hexagonal ZrPdSi (zirconium palladium silicide) [P-62m], (10-10) surface, 17.1 Å slab by HSE06 (remark: doubtful: it includes the strain energy of another functional's geometry) => surface energy 2.40 J/m2